Mg₆CuGa₂ (space group P6̄2m) by r²SCAN -> E above hull 23 meV atom⁻¹, cohesive energy per atom 2.33 eV per atom, DOS at the Fermi level 0.34 per eV per atom, unenhanced Sommerfeld coefficient γ 7.29 mJ/(mol K²), theoretical density 3.39 g/cm3
ScHfAu6 (space group Pmm2) by r²SCAN -> E above hull 4 meV atom⁻¹, cohesive energy per atom 4.47 eV per atom, DOS at the Fermi level 0.35 per eV per atom, unenhanced Sommerfeld coefficient γ 6.56 mJ/(mol K²), theoretical density 16.25 g/cm3, E_form (SOC) -0.623 eV per atom